DFT results

r²SCAN run on Eu8In3 (P-1), (0 1 0) surface, half a layer of Eu termination above In and, on the other side, half a layer of Eu termination above Eu2In finished: surface energy averaged over both terminations = 0.68 J/m^2, mean direction-averaged surface stress (tensile positive) = 0.4 N/m
r²SCAN run on Fe2CuGe2 (Pmma), (0 1 0) surface, CuGe termination above Fe2Ge and, on the other side, Fe2Ge termination above CuGe finished: surface energy averaged over both terminations = 1.45 J/m^2, mean direction-averaged surface stress (tensile positive) = 1.0 N/m
r²SCAN run on AlTi3N2 (P63/mmc), (10-11) surface, ending in Al (out of AlTiN) over Ti, TiN (out of AlTiN), Ti, N, AlN (out of AlTiN) and Ti and, on the other side, ending in Ti (out of AlTiN) over N, Al (out of AlTiN), Ti, Ti, TiN (out of AlTiN) and N finished: surface energy averaged over both terminations = 1.98 J/m^2, mean direction-averaged surface stress (tensile positive) = 2.2 N/m
r²SCAN run on Cu3AsSe2S2 (C2), (001) surface, ending in half a plane of Cu over Se finished: surface energy averaged over both terminations = 0.37 J/m^2, mean direction-averaged surface stress (tensile positive) = 0.0 N/m